DFT results

vacancy-ordered double perovskite rubidium hexabromotellurate by PBEsol → unit cell volume (36 atoms) 1240 Å³
monoclinic MgSbSeSI [No. 12] by vdW-DF → unit-cell volume 584.2 Å³, number of formula units Z 4, volume per atom 29.21 Å³
orthorhombic NbGa [No. 63] by vdW-DF3-opt2 → cell volume 131.1 Å³, number of formula units Z 4
monoclinic Ni3Cd2Sn2 [No. 12] by PBE → unit cell volume 257.2 Å³, number of atoms in the cell 14
rhombohedral V3NiS6 [No. 148] by PBEsol → cell volume (hexagonal axes, 30 atoms) 441.9 Å³, volume per atom 14.73 Å³
Ni3ZnAlSi5 [P3m1] by r2SCAN → unit cell volume 140.6 Å³, number of formula units Z 1, volume per atom 14.06 Å³
hexagonal MoReOs6 [No. 187] by r2SCAN → unit cell volume (Z = 1) 114.0 Å³
orthorhombic MgRhAl4 [No. 51] by r2SCAN → cell volume 205.0 Å³, number of atoms in the cell 12
B2 LuIr [No. 221] by revPBE → cell volume V 38.60 Å³, number of formula units Z 1
tetragonal Ag2CuSbS4 [No. 121] by PBEsol → volume of the unit cell 346.6 Å³, number of formula units Z 2
tetragonal Ca2TiSnO6 [No. 123] by PBE → unit cell volume (Z = 1) 125.7 Å³
WPd6Au2 [C2/m] by HSE12s → unit-cell volume 276.1 Å³, number of atoms in the cell 18
monoclinic Al2(NH)(NH2)N [No. 4] by r2SCAN → volume of the conventional unit cell (16 atoms) 144.3 Å³
monoclinic PdP2S6 [No. 5] by rVV10 → cell volume (Z = 2) 386.1 Å³, volume per atom 21.45 Å³
RbNaPb2Sb2 [P3m1] by PBEsol → unit-cell volume 214.0 Å³, number of formula units Z 1, volume per atom 35.67 Å³
orthorhombic K2LiInAs2 [No. 64] by r2SCAN+rVV10 → volume of the unit cell 1266 Å³, number of formula units Z 8
NiCuAg5Zn [Pmmm] by MACE-MPA-0 (machine-learned potential) → volume of the unit cell 127.4 Å³, number of formula units Z 1
orthorhombic Sb4S3Te3 [No. 71] by MACE-MPA-0 (machine-learned potential) (remark: doubtful: it relaxed to a cell whose proportions differ from the given one's by over 8%) → volume of the conventional unit cell 562.9 Å³, number of formula units Z 2
tetragonal K2HfCl4Br2 [No. 87] by PBEsol → cell volume V (Z = 2) 526.4 Å³
cubic Pd7In [No. 225] by mBEEF → unit cell volume (32 atoms) 487.1 Å³
Sr2CuS2O [Immm] by vdW-DF-C09 → unit cell volume 238.2 Å³, number of formula units Z 2
Fe5RhPt2 [P3m1] by MACE-MPA-0 (machine-learned potential) → unit cell volume 108.2 Å³, number of atoms in the cell 8
tetragonal carbon diselenide (CSe2) [No. 136] by r2SCAN+D3(BJ) → unit-cell volume (Z = 2) 184.0 Å³
orthorhombic ordered Zr0.5Ti0.5O2 [No. 18] by r2SCAN → unit cell volume 136.4 Å³, number of atoms in the cell 12, volume per atom 11.37 Å³